Formula, Space group, Case, Method, Result
Sr7W4O19, No. 12, -, r2SCAN, energy above the ground-state hull 4 meV atom⁻¹; cohesive energy (E_coh) 6.23 eV atom⁻¹; crystallographic density Dx 6.91 g/cm³; ΔEf with SOC -2.943 eV atom⁻¹
wolframite-type NiMoO4, No. 13, biaxially strained by -3% in the (001) plane, LDA+U, magnetic moment 0.33 μB/atom